Computed values

Q: What does r2SCAN give for MnPt15Sc16O56 in R-3m (remark: the magnetic order is undecided)?
A: The total magnetic moment is 3.00 μB per formula unit.

Task: estimate the r2SCAN result for KMn5Ge3 in P4/nmm (remark: the magnetic order is undecided).
Answer: total magnetic moment 9.97 μB per formula unit

Q: What does HSE06 give for Cu2MgSiSe4 in Pmn21?
A: The total magnetic moment is 0.00 μB per formula unit.

Q: What does r2SCAN give for Y2Co3Al in P3_121?
A: The total magnetic moment is 3.87 μB per formula unit.

Task: estimate the PBE result for Pr2O2Se (praseodymium oxyselenide) in P-3m1 (remark: 4f moments left out).
Answer: total magnetic moment 0.00 μB per formula unit

Q: What does r2SCAN give for CdSbO2Cl in Cmcm?
A: The total magnetic moment is 0.00 μB per formula unit.

Task: estimate the r2SCAN result for YVO3 in Pm-3m (remark: not the ground state).
Answer: total magnetic moment 2.00 μB per formula unit

Task: estimate the r2SCAN result for Ti2GaGe2Sb in Cmcm.
Answer: total magnetic moment 0.00 μB per formula unit

Q: What does HSE06 give for BiMgO3 in R3?
A: The total magnetic moment is 0.00 μB per formula unit.

Q: What does r2SCAN give for In2Ta2O5 in Pm?
A: The total magnetic moment is 0.00 μB per formula unit.

Q: What does HSEsol give for CdZnTe2 in I-42d?
A: The total magnetic moment is 0.00 μB per formula unit.

Task: estimate the LDA+U result for Ba2CoSbO6 in Fm-3m (remark: not the ground state).
Answer: total magnetic moment 4.0 μB per formula unit

Task: estimate the r2SCAN result for CaPbTi2O6 in Pmn2_1.
Answer: total magnetic moment 0.00 μB per formula unit

Task: estimate the r²SCAN+rVV10 result for K2YUTe4 in P2/m.
Answer: total magnetic moment 0.00 μB per formula unit

Task: estimate the r²SCAN+rVV10 result for Ag5SbPON in P1.
Answer: total magnetic moment 0.00 μB per formula unit

Task: estimate the PBE+rVV10L result for Au4MnO4 in I-42m (remark: another spin order may be lower).
Answer: total magnetic moment 0.71 μB per formula unit

Q: What does TPSS give for Fe2P2O7 in C2/m (remark: other calculations of this phase find no net moment)?
A: The total magnetic moment is 8.00 μB per formula unit.

Task: estimate the r²SCAN+D4 result for Sb4Se3S3 in Pmc2_1.
Answer: total magnetic moment 0.00 μB per formula unit

Task: estimate the r2SCAN result for TiIn2Sn in Pbam.
Answer: total magnetic moment 0.00 μB per formula unit

Q: What does r2SCAN give for Sr24Hf3TcO32 in Pm-3m (remark: the magnetic order is undecided)?
A: The total magnetic moment is 3.0 μB per formula unit.

Task: estimate the HSE06 result for Ba4AgGa5Se12 in P-4.
Answer: total magnetic moment 0.00 μB per formula unit

Task: estimate the rev-vdW-DF2 result for PtGa2Cl6 in Fm-3m.
Answer: total magnetic moment 0.00 μB per formula unit

Task: estimate the r²SCAN+U result for SrLa2CoO6 in C2/m (remark: the magnetic order is undecided).
Answer: total magnetic moment 0.00 μB per formula unit

Task: estimate the r2SCAN result for Li2TiN2 in Pmma.
Answer: total magnetic moment 0.00 μB per formula unit

Q: What does r²SCAN+D3 give for NaAlSi5 in Cmc2_1?
A: The total magnetic moment is 0.00 μB per formula unit.

Task: estimate the r2SCAN result for Ba2NiGe2P5 in P-1.
Answer: total magnetic moment 0.00 μB per formula unit

Q: What does r2SCAN give for TiGa2 in Cmcm?
A: The total magnetic moment is 0.00 μB per formula unit.

Q: What does r2SCAN give for LaIrSi in P2_13?
A: The total magnetic moment is 0.00 μB per formula unit.

Q: What does r2SCAN give for Li2Fe11Pd3N4 in Pmmm (remark: the magnetic order is undecided)?
A: The total magnetic moment is 31.74 μB per formula unit.

Task: estimate the r2SCAN result for Ta2Ir3B5 in Imm2.
Answer: total magnetic moment 0.00 μB per formula unit

Task: estimate the r2SCAN result for La3O4Br in Amm2.
Answer: total magnetic moment 0.00 μB per formula unit

Task: estimate the rev-vdW-DF2 result for CrNbS2Se2 in P2/m (remark: another spin order may be lower).
Answer: total magnetic moment 2.45 μB per formula unit